Computed values

With r²SCAN, we obtain for Cu2ZnO4 (space group Fd-3m, no. 227) (T/K = 300) a median free path ℓ of the phonons that carry heat of 180 nm, a median group velocity of heat-carrying phonons of 3.4 km s⁻¹ and a median τph (heat carriers) of 44 ps.

Calculations on YMoC2 (space group Pnma, no. 62) with r²SCAN yield a reflectance at 450 nm of 48 %, a reflectance at 550 nm of 48 %, a reflectance at 633 nm of 49 % and a reflectance at 650 nm of 50 %.

With r2SCAN+rVV10, we obtain for Sn6TeSe3S2 (space group C2/m, no. 12) a D(EF) with spin-orbit interaction of 0.04 per eV per atom.

With HSE06 + SOC, we obtain for holes in the valence band of K2PdAs2 (space group Cmcm, no. 63) a Seebeck coefficient S at T = 300 K and doping concentration 1e+18 cm⁻³ of 675 uV/K, a Seebeck coefficient S at T = 300 K and doping concentration 1e+19 cm⁻³ of 477 uV/K, a Seebeck coefficient S at T = 300 K and doping concentration 1e+20 cm⁻³ of 280 uV/K and a Seebeck coefficient S at T = 300 K and doping concentration 1e+21 cm⁻³ of 91 uV/K.

Calculations on Cu2CoF9 (space group C2/m, no. 12) with r2SCAN+U yield an energy separation to the next valence band of the same spin of 0.20 eV.

Calculations on tetragonal KN3 (-3% strain applied along the [100] axis) with r²SCAN yield a lowest Γ-point phonon frequency excluding acoustic modes (imaginary reported as negative) of 104.0 1/cm, a one-third of the trace of the high-frequency dielectric tensor of 2.497 and a directionally averaged long-wavelength refractive index of 1.580. In experiments on unstrained KN3 (I4/mcm), the electronic permittivity is 2.3.

With r²SCAN, we obtain for Ca3IrGe3 (space group Cmcm, no. 63) an optical absorption per unit volume of a small spherical particle in water between 400 and 700 nm of 16 μm²/μm³ and an optical absorption per unit volume of a small spherical particle in water between 700 and 1350 nm of 5.4 μm²/μm³.

Calculations on SrYCoO4 (space group Cmcm, no. 63) with r2SCAN+U yield a Co–O nearest-neighbor distance of 1.87 angstrom, an Y–O nearest-neighbor distance of 2.27 angstrom and a Sr–O nearest-neighbor distance of 2.36 angstrom.